First-principles data

Task: estimate the PET-OMat-S (machine-learned potential) result for Cs2PdC2 (space group P-3m1).
Answer: mean lattice thermal conductivity at 300 K 4.019 W/(m K), lattice thermal conductivity across the c axis at 300 K 0.685 W/(m K), lattice thermal conductivity along the c axis at 300 K 10.69 W/(m K) and mean lattice thermal conductivity at 300 K with a single isotope of each element 4.140 W/(m K)